Simulation summary

At the DFT (r2SCAN) level, RbCu$_4$S$_3$ [P4/mmm] shows a colour CIELAB (L*) of 51, a colour CIELAB (a*) of -5, a colour CIELAB (b*) of 4 and a colour CIELAB (C*) of 7.